Calculated properties

LDA run on hexagonal TiS (space group P-6m2) finished: unit cell volume = 27.92 Å³, number of formula units Z = 1
PBEsol run on monoclinic CdIn2S4 (space group C2) finished: unit cell volume = 351.0 Å³, number of formula units Z = 2
MACE-MPA-0 (machine-learned potential) run on trigonal Ru2Ni (space group P-3m1) finished: unit cell volume = 39.46 Å³, number of atoms in the cell = 3
r²SCAN+rVV10 run on Cs2GeI4 (space group I4/mmm) finished: unit cell volume (14 atoms) = 644.3 Å³, volume per atom = 46.02 Å³
r²SCAN run on hexagonal Y2CTe (space group P63/mmc) finished: unit cell volume (8 atoms) = 179.6 Å³, volume per atom = 22.45 Å³
r²SCAN run on tetragonal SrPbW2Se8 (space group I-4) finished: unit cell volume = 716.2 Å³, number of atoms in the cell = 24
MACE-MPA-0+D3(BJ) (machine-learned potential) run on tetragonal ordered Si0.5Ge0.5C (space group P-4m2) finished: unit cell volume = 44.77 Å³, number of atoms in the cell = 4, volume per atom = 11.19 Å³
HSE06 run on trigonal Ti6N (space group P-31m) finished: unit cell volume (7 atoms) = 106.2 Å³